- Ag$_{2}$CdPbSSe$_{3}$ (Amm2, #38): PBEsol unit cell volume (Z = 4) 866.7 Å³
- Hf$_{2}$SiNb$_{2}$N$_{5}$ (Immm, #71): PBEsol unit cell volume (20 atoms) 207.6 Å³
- Ca$_{2}$Zn$_{4}$AlGa$_{3}$ (C222, #21): SG4 unit cell volume 370.3 Å³, number of formula units Z 2
- Sr$_{2}$CaIrS$_{6}$ (P2$_{1}$/c, #14): optB88-vdW unit cell volume 457.4 Å³, number of formula units Z 2, volume per atom 22.87 Å³
- Mg$_{2}$Cu$_{6}$C (Fm$\bar{3}$m, #225): SCAN+rVV10 unit cell volume (Z = 4) 433.0 Å³, volume per atom 12.03 Å³
- ZnFeO2 (Cm): r2SCAN+U unit cell volume (8 atoms) 96.96 Å³
- LaEuCuS$_{3}$ (Pnma, #62): r2SCAN unit cell volume (Z = 4) 523.7 Å³
- Sc$_{3}$AgGa$_{2}$ (P$\bar{3}$m1, #164): r2SCAN unit cell volume 230.2 Å³, number of atoms in the cell 12, volume per atom 19.18 Å³
- AcCoSn2 (Cmcm): r2SCAN unit cell volume 406.4 Å³, number of atoms in the cell 16, volume per atom 25.40 Å³
- Gd2Mo4O15 (P21/c): r2SCAN+U unit cell volume (Z = 2) 668.2 Å³
- fcc Cu: PBE unit cell volume 47.58 Å³, number of atoms in the cell 4
- ω-Ta (P6/mmm, #191): r2SCAN unit cell volume (3 atoms) 55.35 Å³, volume per atom 18.45 Å³
- LaThSc$_{2}$Ge$_{2}$ (P4/mmm, #123): r2SCAN unit cell volume 303.4 Å³, number of formula units Z 2
- ThNbB$_{4}$ (P6/mmm, #191): PBEsol unit cell volume (Z = 1) 65.16 Å³
- VIrSn (F$\bar{4}$3m, #216): r2SCAN unit cell volume 222.0 Å³, number of formula units Z 4
- CaC$_{2}$ (P$\bar{1}$, #2): PBEsol unit cell volume (3 atoms) 46.20 Å³
- Sn$_{5}$Se$_{6}$ (C2/m, #12): HSE06 unit cell volume (22 atoms) 607.9 Å³
- Zn2SSe (P3m1): PBE unit cell volume 87.15 Å³, number of formula units Z 1
- MgSnO3 (P21/m): HSE06+D3(BJ) unit cell volume 133.3 Å³, number of atoms in the cell 10, volume per atom 13.33 Å³
- NbC (P6$_{3}$/mmc, #194): HISS unit cell volume 131.1 Å³, number of formula units Z 6
- LuRhO$_{3}$ (Pnma, #62): HSE06 unit cell volume 220.4 Å³, number of formula units Z 4, volume per atom 11.02 Å³
- Zr$_{2}$TaRu$_{6}$In$_{3}$ (Cmmm, #65): PBEsol unit cell volume 390.4 Å³, number of formula units Z 2, volume per atom 16.27 Å³
- LaNbO$_{4}$ (P$\bar{4}$m2, #115): PBE unit cell volume 77.01 Å³, number of formula units Z 1, volume per atom 12.84 Å³
- NaGeSb (P6$_{3}$mc, #186): HSE06 unit cell volume (Z = 2) 167.9 Å³
- In$_{2}$GaAlSb$_{4}$ (Pmm2, #25): MACE-MPA-0 (machine-learned potential) unit cell volume 262.7 Å³, number of formula units Z 1
- ordered Mg$_{0.5}$Zn$_{0.5}$Te (P$\bar{4}$m2, #115): HISS unit cell volume (8 atoms) 247.5 Å³
- Be$_{15}$CrO$_{16}$ (P$\bar{4}$m2, #115): r2SCAN+U unit cell volume (Z = 2) 454.4 Å³
- NiAs-type RhBi: r2SCAN unit cell volume (Z = 2) 84.04 Å³
- LaY (P-6m2): PBEsol unit cell volume (2 atoms) 65.65 Å³
- C15 LaCo2 (Fd-3m): r2SCAN+rVV10 unit cell volume (Z = 8) 387.4 Å³
- Na$_{3}$SbO (P2$_{1}$, #4): r2SCAN+rVV10 unit cell volume (Z = 12) 1270 Å³, volume per atom 21.17 Å³
- In$_{2}$Al$_{3}$AsSb$_{4}$ (R3m, #160): HISS unit cell volume (hexagonal axes) 892.9 Å³, number of formula units Z 3, volume per atom 29.76 Å³